Simulation summary

[rev-vdW-DF2] monoclinic PtPdSe3S in P21: cell volume V = 260.5 Å³, number of formula units Z = 2, volume per atom = 21.71 Å³
[PET-OMat-S (machine-learned potential)] orthorhombic Sn2C5Si in Pmm2: volume of the unit cell (8 atoms) = 104.9 Å³
[PET-OMAD-S (machine-learned potential)] V5Ru in Cmmm: volume of the conventional unit cell (Z = 2) = 154.9 Å³, volume per atom = 12.91 Å³
[PET-OMat-S (machine-learned potential)] tetragonal Cr2Fe2PtNi3 in I4mm: conventional cell volume = 188.8 Å³, number of atoms in the cell = 16